DFT results

r²SCAN + SOC run on Ba1 Na1 O6 W1 Y1 (F4̄3m, cubic) finished: SO split-off energy = 0.017 eV, valence-band spin-splitting energy = 0.00 meV, conduction-electron spin splitting = 0.00 meV
r²SCAN run on La replacing Ti at the interface between C49-TiSi₂(131) and Si(111), 1.3×10¹⁴ per cm² (remark: an idealized interface; this method failed its lab check) finished: electron Schottky barrier height = 0.57 eV, valence-band Schottky barrier = 0.21 eV
r²SCAN+rVV10 run on Ba1 S4 Si1 Sr1 (P2₁/m, monoclinic) finished: calculated hydrostatic deformation potential of the lowest direct gap (dE/d ln V) = 0.25 eV, incompressibility K = 36.9 GPa
r²SCAN run on Ir1 Nb6 Ti12 (R3̄, rhombohedral) finished: electronic density of states N(E_F) with SO coupling = 0.78 per eV per atom, E_coh with spin-orbit coupling = 5.30 eV/atom
r²SCAN+U run on double perovskite NiMnSc₂O₆ finished: DOS effective mass m_d* of the conduction band = 5.0 m_0, effective density of states at the conduction band edge at 300 K = 2.8e+20 per cm³, separation between the lowest conduction band and the next one of the same spin = 0.00 eV, E_CBM(opposite spin) − E_CBM = 0.65 eV, m_h = 2.1 m_0, effective hole mass for density of states calculations = 2.4 m_0
GW (G₀W₀@r²SCAN) run on Bi1 S4 Sb3 Se2 (Cm, monoclinic) finished: calculated band-gap energy = 0.77 eV
HSE06 run on calcium orthostannate (Pbam, orthorhombic), interstitial H (Hᵢ) finished: (+/-) charge transition level above the VBM = 3.75 eV, (+/-) charge transition level below the CBM = 0.78 eV
r²SCAN+DMFT at 600 K with a fixed double counting, paramagnetic run on Mn3 Nb1 Si1 Zr1 (P3̄m1, trigonal), double counting: fixed, bands: r2scan, kelvin: 600 finished: PM-state E_gap (DMFT) = 0.0 eV, largest long-lived local moment along one axis in paramagnetic DMFT = 0.93 μ_B, max. local √⟨m_z²⟩ (DMFT) = 2.20 μ_B